{"compound": "calcite-type GaBO3", "method": "MACE-MPA-0 (machine-learned potential)", "cell volume V (hexagonal axes) [Å³]": 269.0, "number of atoms in the cell": 30}
{"compound": "Ta3W2N5", "space_group": "#38", "method": "MACE-MPA-0 (machine-learned potential)", "cell volume V (Z = 2) [Å³]": 208.5}
{"compound": "Au2AgSn4", "space_group": "R-3m", "method": "PET-MAD-S 1.6 (machine-learned potential)", "cell volume V (hexagonal axes) [Å³]": 506.4, "number of formula units Z": 3}
{"compound": "LiYSe2", "space_group": "#166", "method": "r²SCAN", "cell volume V (hexagonal axes, Z = 3) [Å³]": 278.0, "volume per atom [Å³]": 23.17}
{"compound": "B2 ScIr", "method": "GGA-PBEsol", "cell volume V [Å³]": 32.44, "number of formula units Z": 1}
{"compound": "Hf2Pt2SnGe", "space_group": "#160", "method": "r2SCAN+rVV10", "cell volume V (hexagonal axes) [Å³]": 361.8, "number of formula units Z": 3}
{"compound": "MnCu2Be", "space_group": "#123", "method": "r²SCAN", "cell volume V [Å³]": 45.16, "number of atoms in the cell": 4}
{"compound": "Au2CdSnS4", "space_group": "#121", "method": "LDA", "cell volume V [Å³]": 367.2, "number of atoms in the cell": 16}
{"compound": "KHg2", "space_group": "#191", "method": "r²SCAN", "cell volume V [Å³]": 93.12, "number of atoms in the cell": 3}
{"compound": "BaCd2C3N6", "space_group": "#12", "method": "BEEF-vdW", "cell volume V (Z = 2) [Å³]": 380.1}
{"compound": "Hg2CdZnS4", "space_group": "I-42m", "method": "r2SCAN+rVV10", "cell volume V [Å³]": 379.4, "number of atoms in the cell": 16}
{"compound": "Ba3Al2ThO8", "space_group": "#14", "method": "r²SCAN", "cell volume V [Å³]": 468.7, "number of formula units Z": 2}